Computed values

| formula | method | remark | work of separation [J/m²] |
|---|---|---|---|
| Fm-3m Ag(111) on P212121 ZnO2H2(001) | r2SCAN+rVV10 | this method failed a lab check: work of separation | 0.803 |